r2SCAN+rVV10 predicts that a monoclinic Zn3Mo2O9 (001)/tetragonal BaWO4 (112) junction has an interfacial work of separation of 1.03 J/m^2, a shortest nearest-neighbor distance across the interface of 1.95 angstrom and an interface dipole (ID) of 1.16 eV.

r2SCAN+rVV10 gives the Mo (110)/IrO2 (100) interface (remark: this method failed its lab check) an interfacial work of separation of 4.63 J/m^2, a metal–substrate work of adhesion Wa (not exceeding 2σ_metal) of 4.63 J/m^2 and a Young's contact angle of 68 deg.

r2SCAN+rVV10 gives a cubic TmMg (110)/cubic TmNiSb (110) junction (remark: this method failed a lab check: work of separation) an interfacial work of separation of 2.10 J/m^2.

r2SCAN+rVV10 gives a rhombohedral Ge4As2Te7 (0001)/tetragonal InPS4 (100) junction an interfacial work of separation of 0.17 J/m^2 and a shortest nearest-neighbor distance across the interface of 3.52 angstrom.

r2SCAN+rVV10 gives a trigonal MgBr2 (0001)/rhombohedral SmSI (0001) junction an interfacial work of separation of 0.147 J/m^2, a shortest nearest-neighbor distance across the interface of 3.77 angstrom and an interface dipole (ID) of -0.00786 eV.

r2SCAN+rVV10 predicts that I4/mmm Na2HgO2(001) on I-4 Cu2ZnSnS4(001) has an interfacial work of separation of 0.736 J/m^2 and a shortest nearest-neighbor distance across the interface of 2.05 angstrom.

r2SCAN+rVV10 gives a tetragonal AgAlTe2 (110)/tetragonal AgInSe2 (110) junction an interfacial work of separation of 0.91 J/m^2, a distance between the closest film and substrate atoms of 2.39 angstrom and an interfacial dipole step Δ_dip of -0.12 eV.

r2SCAN+rVV10 predicts that Fd-3m YPt2(111) on P6/mmm NbAu2(10-10) has an interfacial work of separation of 4.16 J/m^2, a shortest nearest-neighbor distance across the interface of 2.68 angstrom and a contact potential across the interface of 0.83 eV.

r2SCAN+rVV10 gives a tetragonal TaNi2 (001)/rhombohedral Ba3Nb2O8 (0001) junction (remark: this method failed a lab check: work of separation) an interfacial work of separation of 0.66 J/m^2.

r2SCAN+rVV10 predicts that a tetragonal LaSF (001)/SiC (110) [F-43m] junction has an interfacial work of separation of 0.86 J/m^2, a shortest nearest-neighbor distance across the interface of 1.84 angstrom and an interface dipole (ID) of -0.71 eV.

r2SCAN+rVV10 predicts that a cubic Ni (100)/tetragonal Ni2B (101) junction has an interfacial work of separation of 4.64 J/m^2, a shortest nearest-neighbor distance across the interface of 1.99 angstrom and a contact potential across the interface of 0.0828 eV.

r2SCAN+rVV10 predicts that a tetragonal BaHI (001)/cubic Sc2O3 (110) junction, coincidence cell 2 has an interfacial work of separation of 0.388 J/m^2, a shortest nearest-neighbor distance across the interface of 2.52 angstrom and an interface dipole (ID) of 0.860 eV.

r2SCAN+rVV10 predicts that a tetragonal SnO2 (110)/SiC (110) [F-43m] junction has an interfacial work of separation of 1.81 J/m^2, a shortest nearest-neighbor distance across the interface of 1.68 angstrom and an interface dipole (ID) of 0.89 eV.

r2SCAN+rVV10 predicts that a rhombohedral BaTiF6 (11-20)/tetragonal CuGaS2 (101) junction has an interfacial work of separation of 0.222 J/m^2, a shortest nearest-neighbor distance across the interface of 2.01 angstrom and an interface dipole (ID) of -0.972 eV.

r2SCAN+rVV10 gives the Rh (001)/ZnF2 (100) interface (remark: this method failed a lab check: a work of adhesion's change between two substrates) an interfacial work of separation of 0.860 J/m^2, a metal–substrate work of adhesion Wa (not exceeding 2σ_metal) of 0.861 J/m^2 and a Young's contact angle of 136 deg.

r2SCAN+rVV10 predicts that a trigonal PtSe2 (0001)/hexagonal C (0001) junction has an interfacial work of separation of 0.339 J/m^2, a shortest nearest-neighbor distance across the interface of 3.46 angstrom and a contact potential across the interface of 0.660 eV.

r2SCAN+rVV10 gives a cubic LuMg (100)/hexagonal WN (10-10) junction an interfacial work of separation of 3.46 J/m^2, a shortest nearest-neighbor distance across the interface of 2.11 angstrom and a contact potential across the interface of -1.86 eV.

r2SCAN+rVV10 predicts that an orthorhombic Ni2Si (100)/cubic ZnAl2S4 (100) junction (remark: this method failed a lab check: work of separation) has an interfacial work of separation of 1.62 J/m^2.

r2SCAN+rVV10 predicts that a rhombohedral Tl2O (0001)/rhombohedral RbErS2 (0001) junction has an interfacial work of separation of 0.233 J/m^2, a shortest nearest-neighbor distance across the interface of 3.62 angstrom and an interface dipole (ID) of 2.21 eV.

r2SCAN+rVV10 gives a trigonal La2O3 (0001)/monoclinic Zn3Mo2O9 (001) junction an interfacial work of separation of 1.58 J/m^2, a shortest nearest-neighbor distance across the interface of 1.88 angstrom and an interface dipole (ID) of -1.12 eV.

r2SCAN+rVV10 predicts that a tetragonal GeO2 (100)/tetragonal Rb2HgO2 (001) junction has an interfacial work of separation of 0.37 J/m^2, a shortest nearest-neighbor distance across the interface of 3.07 angstrom and an interface dipole (ID) of 2.63 eV.

r2SCAN+rVV10 gives the Co (0001)/LaAlO3 (10−14) interface (remark: this method failed a lab check: a work of adhesion's change between two substrates) an interfacial work of separation of 1.42 J/m^2, a metal–substrate work of adhesion Wa (not exceeding 2σ_metal) of 1.42 J/m^2 and a Young's contact angle of 116 deg.

r2SCAN+rVV10 predicts that a tetragonal Na4OI2 (001)/tetragonal SnO2 (100) junction, coincidence cell 3 has an interfacial work of separation of 0.588 J/m^2, a shortest nearest-neighbor distance across the interface of 2.31 angstrom and an interface dipole (ID) of -1.53 eV.

r2SCAN+rVV10 gives a cubic LiZn (100)/tetragonal CdZnTe2 (100) [zincblende (110)] junction (remark: this method failed a lab check: work of separation) an interfacial work of separation of 0.90 J/m^2.